Computed values

Task: estimate the r²SCAN result for Cs2BO2(OH) (space group Pnma, #62).
Answer: conventional cell volume (Z = 4) 524.2 Å³

Q: What does r2SCAN+rVV10 give for Sr2Sn (space group Pnma)?
A: The conventional cell volume is 451.1 Å³ and the number of formula units Z is 4.

Q: What does PBEsol give for strontiofluorite (strontium difluoride)?
A: The conventional cell volume (12 atoms) is 191.5 Å³.

Q: What does optPBE-vdW give for Nb4VRu (space group P4/mmm)?
A: The conventional cell volume (Z = 1) is 100.2 Å³ and the volume per atom is 16.70 Å³.

Task: estimate the CHGNet 0.3.0 (machine-learned potential) result for Nb2IrAl3 (space group P63/mmc).
Answer: conventional cell volume (Z = 2) 187.9 Å³

Task: estimate the BEEF-vdW result for Lu5In3 (space group P63/mcm).
Answer: conventional cell volume 442.1 Å³ and number of formula units Z 2

Task: estimate the BLYP result for hcp copper.
Answer: conventional cell volume 24.93 Å³ and number of atoms in the cell 2

Q: What does PBEsol+D3 give for PbZn3S2Se2 (space group Cmm2, #35)?
A: The conventional cell volume is 358.3 Å³ and the number of formula units Z is 2.

Q: What does rev-vdW-DF2 give for Y6SiC2I6 (space group C2/m, #12)?
A: The conventional cell volume (30 atoms) is 850.9 Å³.

Task: estimate the HSE06 result for scheelite-type yttrium vanadate.
Answer: conventional cell volume 282.1 Å³ and number of formula units Z 4

Task: estimate the MACE-MPA-0 (machine-learned potential) result for Al4AsPSb2 (space group Pm, #6).
Answer: conventional cell volume 204.1 Å³ and number of formula units Z 1

Q: What does Stillinger-Weber (force field) give for Zn3CdSSeTe2 (space group Amm2, #38)?
A: The conventional cell volume is 417.3 Å³ and the number of formula units Z is 2.

Q: What does rVV10 give for InSbTe3 (space group P3m1, #156)?
A: The conventional cell volume (5 atoms) is 168.3 Å³.

Q: What does AM05 give for the Pt-Pd-Sn compound PtPdSn4 (space group P4/mmm, #123)?
A: The conventional cell volume is 133.7 Å³ and the number of formula units Z is 1.

Task: estimate the r²SCAN result for the magnesium beryllium selenide MgBeSe2 (space group I-42d, #122).
Answer: conventional cell volume 341.0 Å³ and number of atoms in the cell 16

Task: estimate the LDA result for NpAsSe (space group P4/nmm, #129).
Answer: conventional cell volume (6 atoms) 122.2 Å³ and volume per atom 20.36 Å³

Task: estimate the r2SCAN+U result for the yttrium cadmium manganese oxide Y8CdMn7O24 (space group P-1, #2).
Answer: conventional cell volume 460.0 Å³ and number of formula units Z 1

Q: What does PBEsol, at 300 K with vibrations, on the crystal relaxed again in that give for BaSO4 (space group Pnma)?
A: The conventional cell volume (Z = 4) is 350.6 Å³.

Task: estimate the r²SCAN result for the iridium palladium antimonide IrPd2Sb3 (space group Pnma, #62).
Answer: conventional cell volume (24 atoms) 486.7 Å³

Task: estimate the PBEsol result for the iridium platinum nickel silicide Ir2PtNiSi4 (space group Pm, #6).
Answer: conventional cell volume 111.1 Å³ and number of atoms in the cell 8

Task: estimate the LDA result for Sn9Si (space group R3m).
Answer: conventional cell volume (hexagonal axes, 30 atoms) 980.3 Å³ and volume per atom 32.68 Å³

Task: estimate the r²SCAN result for Mg7S6Se (space group Imm2).
Answer: conventional cell volume (28 atoms) 645.7 Å³

Q: What does PBE give for Mg5Hg2SeTe6 (space group Imm2, #44)?
A: The conventional cell volume (28 atoms) is 949.0 Å³.

Q: What does PBE give for thallium(I) metavanadate (space group Pbcm, #57)?
A: The conventional cell volume is 360.4 Å³, the number of atoms in the cell is 20 and the volume per atom is 18.02 Å³.

Q: What does PET-MAD-S 1.6 (machine-learned potential) give for Sn2GeSi2 (space group R-3m)?
A: The conventional cell volume (hexagonal axes, 30 atoms) is 785.4 Å³ and the volume per atom is 26.18 Å³.

Task: estimate the bond-order (force field) result for zinc blende ZnTe.
Answer: conventional cell volume (8 atoms) 219.1 Å³

Task: estimate the HISS result for the lanthanum gold germanide La4Au3Ge (space group Pmm2, #25).
Answer: conventional cell volume (8 atoms) 225.2 Å³

Q: What does PBE give for plumbous sulfate (space group C2/m, #12)?
A: The conventional cell volume is 432.0 Å³, the number of atoms in the cell is 24 and the volume per atom is 18.00 Å³.

Q: What does r2SCAN+D3(BJ)-ATM give for lanthanum(III) phosphate (space group I41/a, #88)?
A: The conventional cell volume (24 atoms) is 295.0 Å³.

Q: What does r2SCAN+rVV10 give for RbUI2Br8 (space group P-1, #2)?
A: The conventional cell volume (Z = 1) is 443.8 Å³ and the volume per atom is 36.98 Å³.

Task: estimate the PBE result for K2NaGaAs2 (space group Ibam).
Answer: conventional cell volume 679.9 Å³ and number of atoms in the cell 24

Task: estimate the SCC-DFTB (tight binding) result for C (space group Fd-3m).
Answer: conventional cell volume 45.03 Å³, number of atoms in the cell 8 and volume per atom 5.629 Å³